DFT results

compound	symmetry	theory	remark	result
NaOCN (sodium cyanate)	R3m, No. 160	rev-vdW-DF2	-	conventional cell volume (hexagonal axes, 12 atoms) 169.6 Å³; volume per atom 14.13 Å³
Li6VBr8	Fm-3m, No. 225	DFT-LDA	-	volume of the unit cell 1189 Å³; number of atoms in the cell 60; volume per atom 19.82 Å³
KAuCdSe2	P2/c, No. 13	GGA-PBEsol	-	volume of the unit cell 277.7 Å³; number of formula units Z 2
HfGa2	I41/amd, No. 141	r2SCAN meta-GGA	-	cell volume 412.3 Å³; number of formula units Z 8
CrCoO3	R3c, No. 161	vdW-DF-cx	not the ground state	volume of the conventional unit cell (hexagonal axes, 30 atoms) 269.2 Å³; volume per atom 8.974 Å³
ScSb (scandium antimonide)	P63/mmc, No. 194	TM	-	conventional cell volume 123.1 Å³; number of atoms in the cell 4; volume per atom 30.77 Å³
CaRhGe3	I4mm, No. 107	PET-OMAD-S (machine-learned potential)	-	unit cell volume 189.1 Å³; number of atoms in the cell 10
MnP-type iridium monosilicide	-	revPBE+D3	-	unit cell volume 109.6 Å³; number of formula units Z 4
Mo2GeSi3	P4mm, No. 99	r2SCAN meta-GGA	-	volume of the unit cell 82.68 Å³; number of formula units Z 1; volume per atom 13.78 Å³
GdPd	Cmcm, No. 63	vdW-DF-cx	-	conventional cell volume (8 atoms) 177.2 Å³
FeCl2 (iron(II) chloride)	C2/m, No. 12	r2SCAN+rVV10	not the ground state	unit cell volume (6 atoms) 126.6 Å³
Cu2AuAl	Fm-3m, No. 225	MACE-MPA-0 (machine-learned potential)	-	unit cell volume 226.0 Å³; number of atoms in the cell 16
Sb2BiPTe2Se4	Cm, No. 8	rVV10	-	unit cell volume 598.8 Å³; number of formula units Z 2
Ag2Sb2MnSe6	C2/m, No. 12	r2SCAN meta-GGA	-	conventional cell volume 525.8 Å³; number of atoms in the cell 22
LaTe2 (lanthanum ditelluride)	C2/m, No. 12	r2SCAN meta-GGA	-	unit-cell volume 437.5 Å³; number of atoms in the cell 12
CuBr (cuprous bromide)	P63/mmc, No. 194	GFN1-xTB (tight binding)	-	cell volume (Z = 2) 90.21 Å³
HgPbSTe	R3m	r2SCAN meta-GGA	-	volume of the unit cell (hexagonal axes, Z = 3) 391.2 Å³
Fe10Pt17Al3	P-1, No. 2	r2SCAN meta-GGA	-	volume of the conventional unit cell (30 atoms) 427.5 Å³
Mo3PtSeS3Te4	R3m, No. 160	PET-MAD-S 1.6 (machine-learned potential)	-	cell volume V (hexagonal axes, 36 atoms) 810.0 Å³; volume per atom 22.50 Å³
Li3UO4	Cmmm, No. 65	GGA-PBEsol	-	unit cell volume 174.2 Å³; number of atoms in the cell 16
rock-salt GaP	Fm-3m	MACE-MPA-0 (machine-learned potential)	-	conventional cell volume (Z = 4) 134.6 Å³; volume per atom 16.82 Å³
CsRb4KBi2	P-6m2	r2SCAN+rVV10	-	cell volume V 404.6 Å³; number of formula units Z 1
Sc4N2S3	Pnna, No. 52	r2SCAN meta-GGA	-	cell volume V 617.8 Å³; number of atoms in the cell 36
Lu4Al3GaC4	Cm, No. 8	r2SCAN meta-GGA	-	unit-cell volume 365.6 Å³; number of atoms in the cell 24